Within PBEsol with the coupling to phonons, Ba1 Ca1 Cd4 in P6/mmm, #191 is found to have a γ of 22.21 mJ/(mol K²).
Within PBEsol with the coupling to phonons, Ga1 In1 Pb2 in P2/c, #13 is found to have a γ of 9.71 mJ/(mol K²).